First-principles data

Compound; Space group; System; observed; Functional; Remark; Result
AgCu₂NbSe₄; P4̄2m; Nb vacancy (V_Nb), in the growth that favours it most; -; r²SCAN+rVV10 with HSE06 band edges; -; "formation energy at the VBM for charge state -2 5.20 eV; formation energy at the VBM for charge state -3 7.24 eV"
TeSe2; R-3m; -; -; r²SCAN+rVV10 shifted to the HSE06 gap; -; "refractive index extrapolated to infinite wavelength 4.25; electronic part of the relative permittivity (ε_el) 18.1; refractive index at 589 nm 5.11; birefringence in the long-wavelength limit 0.644; double refraction for 589 nm light 1.014; direct absorption onset at α = 1 μm⁻¹ 1.08 eV"
ZrSi₂ contact to 3C-SiC (001); -; -; -; r²SCAN; -; γ_int 2.14 J/m2
NbMo2; Cmcm; -; -; OFR2; -; electronic DOS in a window of about ±0.2 eV centered on the Fermi energy 0.509 states/eV per atom
Sr₂LaTaO₆; C2/m; -; -; r²SCAN; -; CBM effective mass 0.88 mₑ
BaSrPtO₃; C2/m; -; -; r²SCAN; -; "electronic part of the relative permittivity (ε_el) 5.44; ionic dielectric constant 9.38; real part of the refractive index 2.33; birefringence 0.331; sub-bandgap reflectance 0.160; optical polarizability 14.1 Å³ per formula unit"
ordered Hg₀.₂₅Mg₀.₇₅Te; Amm2; -; -; PBEsol; -; average volume per atom 34 A^3/atom
amorphous nickel-hafnium-silicon alloy (66 at.% Ni, 28 at.% Hf and 6 at.% Si); -; -; -; r²SCAN; "a learned potential made the glass; this method failed its lab check"; "total thermal conductivity κ_tot at 100 K 1.88 W m⁻¹ K⁻¹; total thermal conductivity κ_tot at 150 K 2.68 W m⁻¹ K⁻¹; total thermal conductivity κ_tot at 200 K 3.47 W m⁻¹ K⁻¹; total thermal conductivity κ_tot at 250 K 4.25 W m⁻¹ K⁻¹; total thermal conductivity κ_tot at 400 K 6.61 W m⁻¹ K⁻¹; total thermal conductivity κ_tot at 500 K 8.18 W m⁻¹ K⁻¹"
Cu₃Al; P4/mmm; -; Cu3Al (phase not stated): formation enthalpy = -16.8 kcal/mol (298 K); r²SCAN; -; enthalpy of formation -0.2 eV/atom
ZrTa₆Sn₆; P6/mmm; -; -; r²SCAN; -; DOS at E_F with SOC 0.30 per eV per atom
AgZnPdF₆; C2/c; -; -; r²SCAN; -; enthalpy of formation -1.8 eV/atom
Zr₂Ti₃Ge₄; P2₁/c; at 2 GPa; -; r²SCAN; -; "cell length a 6.917 Å; unit-cell edge length b 6.902 Å; c lattice constant 6.747 Å; mass density 6.757 g cm⁻³; avg. NN distance r_NN 2.588 Å; distance from titanium to the closest atom in its first coordination shell 2.528 Å"